Simulation summary

Compound	Space group	System	Method	Remark	Result
Ru2CaGeSi	#107	-	r2SCAN	-	principal component of the electric field gradient at the silicon site 3.80 ×10²¹ V/m²; Si-site field-gradient asymmetry parameter 0.00
Pt6MoMg	#123	-	PET-OMAD-S (machine-learned potential)	-	softest optical mode frequency at q = 0 (negative if unstable) 89.35 cm^-1
Ta4C2Se2TeS	Cm	-	HSE06+D3(BJ)	-	ΔHf -0.9 eV atom⁻¹
Ga4N3As	#156	+3% biaxial strain in (10-10), no Poisson relaxation	r2SCAN+D3(BJ)-ATM	doubtful	strain energy Es 23.32 meV/atom